When F6OSn4 (space group P212121) is calculated with DFT-r2SCAN, the dominant Raman mode frequency is 369 1/cm, the percent area of the most intense Raman band is 10, the absolute Raman efficiency of the dominant peak is 64 ×10⁻⁹ per cm per sr, the Raman efficiency summed over all modes is 640 ×10⁻⁹ per cm per sr and the average high-frequency dielectric constant ε_∞ is 3.42. We ran DFT-r2SCAN on Be2GeP4Si (space group I-4) and found that its dominant Raman mode frequency is 341 1/cm, its percent area of the most intense Raman band is 23, its absolute Raman efficiency of the dominant peak is 1800 ×10⁻⁹ per cm per sr, its Raman efficiency summed over all modes is 7800 ×10⁻⁹ per cm per sr and its average high-frequency dielectric constant ε_∞ is 9.15. We ran r2SCAN+rVV10 and r2SCAN on Ga2P2Rb2S9 (space group Pmn21) and found that its dominant Raman mode frequency is 221 1/cm, its percent area of the most intense Raman band is 15, its absolute Raman efficiency of the dominant peak is 400 ×10⁻⁹ per cm per sr, its Raman efficiency summed over all modes is 2700 ×10⁻⁹ per cm per sr and its average high-frequency dielectric constant ε_∞ is 3.91. When RbY(SeO3)Cl2 (space group P-1) is calculated with DFT-r2SCAN, the dominant Raman mode frequency is 862 1/cm, the percent area of the most intense Raman band is 34, the absolute Raman efficiency of the dominant peak is 110 ×10⁻⁹ per cm per sr, the Raman efficiency summed over all modes is 320 ×10⁻⁹ per cm per sr and the average high-frequency dielectric constant ε_∞ is 2.65. We ran DFT-r2SCAN on ZnS (space group P3m1) and found that its dominant Raman mode frequency is 274 1/cm, its percent area of the most intense Raman band is 21, its absolute Raman efficiency of the dominant peak is 8.4 ×10⁻⁹ per cm per sr, its Raman efficiency summed over all modes is 40 ×10⁻⁹ per cm per sr and its average high-frequency dielectric constant ε_∞ is 5.41. When ZnS (cubic, F-43m) is measured, the electronic permittivity is 5.13. We ran r2SCAN+rVV10 and r2SCAN on Na2HPO3·5H2O (space group Pmn21) and found that its dominant Raman mode frequency is 3546 1/cm, its percent area of the most intense Raman band is 17, its absolute Raman efficiency of the dominant peak is 41 ×10⁻⁹ per cm per sr, its Raman efficiency summed over all modes is 250 ×10⁻⁹ per cm per sr and its average high-frequency dielectric constant ε_∞ is 2.14. When AlN3SiSr (space group P21) is calculated with DFT-r2SCAN, the dominant Raman mode frequency is 281 1/cm, the percent area of the most intense Raman band is 17, the absolute Raman efficiency of the dominant peak is 26 ×10⁻⁹ per cm per sr, the Raman efficiency summed over all modes is 160 ×10⁻⁹ per cm per sr and the average high-frequency dielectric constant ε_∞ is 4.56. When BaO7Te2Zn (space group Ama2) is calculated with DFT-r2SCAN, the dominant Raman mode frequency is 787 1/cm, the percent area of the most intense Raman band is 21, the absolute Raman efficiency of the dominant peak is 240 ×10⁻⁹ per cm per sr, the Raman efficiency summed over all modes is 1100 ×10⁻⁹ per cm per sr and the average high-frequency dielectric constant ε_∞ is 3.98. We ran r2SCAN+rVV10 and r2SCAN on indium(I) chloride (InCl) (space group Cmcm) and found that its dominant Raman mode frequency is 50 1/cm, its percent area of the most intense Raman band is 40, its absolute Raman efficiency of the dominant peak is 3300 ×10⁻⁹ per cm per sr, its Raman efficiency summed over all modes is 8300 ×10⁻⁹ per cm per sr and its average high-frequency dielectric constant ε_∞ is 6.38. We ran DFT-r2SCAN on Co2VSn (space group Fm-3m) and found that its dominant Raman mode frequency is 216 1/cm. When AlInSb2 (space group I-42d) is calculated with r2SCAN+rVV10 and r2SCAN, the dominant Raman mode frequency is 306 1/cm, the percent area of the most intense Raman band is 20, the absolute Raman efficiency of the dominant peak is 2100 ×10⁻⁹ per cm per sr, the Raman efficiency summed over all modes is 11000 ×10⁻⁹ per cm per sr and the average high-frequency dielectric constant ε_∞ is 12.02. When Ba3Mo4O16Sr (space group P1) is calculated with DFT-r2SCAN, the dominant Raman mode frequency is 323 1/cm, the percent area of the most intense Raman band is 13, the absolute Raman efficiency of the dominant peak is 98 ×10⁻⁹ per cm per sr, the Raman efficiency summed over all modes is 770 ×10⁻⁹ per cm per sr and the average high-frequency dielectric constant ε_∞ is 3.40.